Calculated properties

- AgSn2 (space group Fm-3m), +1.6% isotropic strain within the (111) plane: DFT-PBEsol frequency of the lowest Γ-point optical mode (negative values denote imaginary frequencies) 91.46 cm⁻¹
- Co5Pt2Ni (space group R3m), Cu_{Co} (site 3 of 5), dopant: Cu, 5%: DFT-r2SCAN N(E) within ~0.4 eV of EF 0.932 states/eV per atom, spin polarization near the Fermi level -64.77 %, total spin moment ms of the cell 41.18 Bohr magnetons, maximum atom-resolved spin moment 2.072 Bohr magnetons